formula; space group; method; result
In3IrY4; P4/mmm, No. 123; DFT (r2SCAN); "elastic modulus c11 94.8 GPa; elastic modulus c12 60.0 GPa; elastic modulus c13 61.4 GPa; elastic modulus c33 87.2 GPa; elastic modulus c44 48.8 GPa; elastic modulus c66 42.8 GPa"
NiS2F2; P-1, No. 2; r²SCAN+rVV10; "elastic modulus c45 0.5 GPa; elastic modulus c46 0.1 GPa; elastic modulus c56 -4.2 GPa"
AlCa2Ge; Amm2, No. 38; DFT (r2SCAN); "elastic modulus c44 26.7 GPa; elastic modulus c55 38.4 GPa; elastic modulus c66 43.0 GPa"
La6Bi2Sb3Se; C2/m; r²SCAN+rVV10; "elastic modulus c11 135 GPa; elastic modulus c12 18.5 GPa; elastic modulus c13 22.4 GPa; elastic modulus c22 101 GPa; elastic modulus c23 55.9 GPa; elastic modulus c33 95.9 GPa"
AgZnInSe3; Cm; r²SCAN+rVV10 and r²SCAN; "elastic modulus c11 94.7 GPa; elastic modulus c12 38.4 GPa; elastic modulus c13 46.5 GPa; elastic modulus c22 84.0 GPa; elastic modulus c23 47.3 GPa; elastic modulus c33 81.1 GPa"
Sc4As2PS; P2/m, No. 10; DFT (r2SCAN); "elastic modulus c11 184 GPa; elastic modulus c12 48.6 GPa; elastic modulus c13 60.1 GPa; elastic modulus c22 184 GPa; elastic modulus c23 60.8 GPa; elastic modulus c33 172 GPa"
C6H8FeN8O2S2; C2/c; r²SCAN+rVV10; elastic modulus c46 -3.0 GPa
Er2Na2B2TeO10; P21/c, No. 14; DFT (r2SCAN); "elastic modulus c11 180 GPa; elastic modulus c12 88.2 GPa; elastic modulus c13 65.7 GPa; elastic modulus c22 199 GPa; elastic modulus c23 68.4 GPa; elastic modulus c33 210 GPa"
C10H11CrNO2; P21/m, No. 11; r²SCAN+rVV10; elastic modulus c46 -0.2 GPa
Pb2CO6S2; Pnma, No. 62; DFT (r2SCAN); "elastic modulus c44 26.0 GPa; elastic modulus c55 19.5 GPa; elastic modulus c66 14.9 GPa"
W3V8Zr; P3m1, No. 156; DFT (r2SCAN); "elastic modulus c11 333 GPa; elastic modulus c12 162 GPa; elastic modulus c13 173 GPa; elastic modulus c33 290 GPa; elastic modulus c44 79.6 GPa; elastic modulus c14 3.5 GPa"
Zn3RhSr2Ge4; P-4m2, No. 115; DFT (r2SCAN); "elastic modulus c11 99.9 GPa; elastic modulus c12 46.2 GPa; elastic modulus c13 62.5 GPa; elastic modulus c33 110 GPa; elastic modulus c44 38.1 GPa; elastic modulus c66 26.8 GPa"
ZnNi3B2; C2/m, No. 12; DFT (r2SCAN); "elastic modulus c11 390 GPa; elastic modulus c12 185 GPa; elastic modulus c13 121 GPa; elastic modulus c22 276 GPa; elastic modulus c23 170 GPa; elastic modulus c33 334 GPa"
NbFe2MgO6; P1, No. 1; r²SCAN+U; "elastic modulus c45 -1.5 GPa; elastic modulus c46 3.8 GPa; elastic modulus c56 -8.6 GPa"
Ga4La9; I4/m, No. 87; DFT (r2SCAN); elastic modulus c16 -4.1 GPa
Ho-124 (Cu4HoBa2O8); -; DFT (r2SCAN); "elastic modulus c11 291 GPa; elastic modulus c12 77.9 GPa; elastic modulus c13 113 GPa; elastic modulus c22 152 GPa; elastic modulus c23 56.2 GPa; elastic modulus c33 201 GPa"
C2H3KN8O2; P-1, No. 2; r²SCAN+rVV10; "elastic modulus c24 -1.5 GPa; elastic modulus c25 1.1 GPa; elastic modulus c26 -14.6 GPa; elastic modulus c34 5.9 GPa; elastic modulus c35 4.1 GPa; elastic modulus c36 -1.7 GPa"
Ba3OTe2; Pnma; r²SCAN+rVV10; "elastic modulus c11 44.6 GPa; elastic modulus c12 26.3 GPa; elastic modulus c13 19.0 GPa; elastic modulus c22 59.2 GPa; elastic modulus c23 19.8 GPa; elastic modulus c33 55.0 GPa"
SnMgTm; I4/mmm, No. 139; DFT (r2SCAN); "elastic modulus c11 117 GPa; elastic modulus c12 53.0 GPa; elastic modulus c13 23.7 GPa; elastic modulus c33 141 GPa; elastic modulus c44 32.2 GPa; elastic modulus c66 70.1 GPa"
NiGaB2O6; P-1, No. 2; r²SCAN+U; "elastic modulus c11 447 GPa; elastic modulus c12 139 GPa; elastic modulus c13 95.7 GPa; elastic modulus c22 360 GPa; elastic modulus c23 81.7 GPa; elastic modulus c33 253 GPa"
Ga2LaCa3; Pmc21, No. 26; DFT (r2SCAN); "elastic modulus c11 65.2 GPa; elastic modulus c12 20.3 GPa; elastic modulus c13 26.3 GPa; elastic modulus c22 66.4 GPa; elastic modulus c23 22.1 GPa; elastic modulus c33 38.7 GPa"
BiInIr2Nb2; I-42d, No. 122; DFT (r2SCAN); "elastic modulus c11 259 GPa; elastic modulus c12 130 GPa; elastic modulus c13 129 GPa; elastic modulus c33 254 GPa; elastic modulus c44 63.5 GPa; elastic modulus c66 65.1 GPa"
Co3MgO6; C2, No. 5; r²SCAN+U; "elastic modulus c44 50.5 GPa; elastic modulus c55 51.4 GPa; elastic modulus c66 125 GPa; elastic modulus c15 -2.3 GPa; elastic modulus c25 8.7 GPa; elastic modulus c35 2.4 GPa"
W3TeO12; P1, No. 1; DFT (r2SCAN); "elastic modulus c44 66.2 GPa; elastic modulus c55 66.8 GPa; elastic modulus c66 113 GPa; elastic modulus c14 30.2 GPa; elastic modulus c15 0.4 GPa; elastic modulus c16 -2.2 GPa"
Ag3Sb; Pmmn, No. 59; DFT (r2SCAN); "elastic modulus c44 12.0 GPa; elastic modulus c55 24.5 GPa; elastic modulus c66 24.0 GPa"
Ba5As4; Cmce; r²SCAN+rVV10; "elastic modulus c11 69.8 GPa; elastic modulus c12 18.3 GPa; elastic modulus c13 19.3 GPa; elastic modulus c22 71.8 GPa; elastic modulus c23 20.8 GPa; elastic modulus c33 70.1 GPa"
Bi2Ge3Te6; R3m, No. 160; r²SCAN+rVV10; "elastic modulus c11 76.3 GPa; elastic modulus c12 19.4 GPa; elastic modulus c13 20.2 GPa; elastic modulus c33 36.0 GPa; elastic modulus c44 25.8 GPa; elastic modulus c14 -13.1 GPa"
AuPdCa2As2; P-6m2, No. 187; DFT (r2SCAN); "elastic modulus c11 159 GPa; elastic modulus c12 95.7 GPa; elastic modulus c13 30.3 GPa; elastic modulus c33 83.8 GPa; elastic modulus c44 24.2 GPa"
SnPtY; Pnma, No. 62; DFT (r2SCAN); "elastic modulus c11 173 GPa; elastic modulus c12 66.5 GPa; elastic modulus c13 69.2 GPa; elastic modulus c22 191 GPa; elastic modulus c23 130 GPa; elastic modulus c33 189 GPa"
CaK3HAs2O8; C2/m, No. 12; DFT (r2SCAN); "elastic modulus c44 16.8 GPa; elastic modulus c55 40.1 GPa; elastic modulus c66 27.6 GPa; elastic modulus c15 15.0 GPa; elastic modulus c25 -6.7 GPa; elastic modulus c35 3.5 GPa"
AlGaZnSe4; I-4, No. 82; DFT (r2SCAN); "elastic modulus c11 66.8 GPa; elastic modulus c12 31.3 GPa; elastic modulus c13 34.5 GPa; elastic modulus c33 69.5 GPa; elastic modulus c44 38.8 GPa; elastic modulus c66 37.7 GPa"
TaAg3F8; C2/c, No. 15; DFT (r2SCAN); elastic modulus c46 4.5 GPa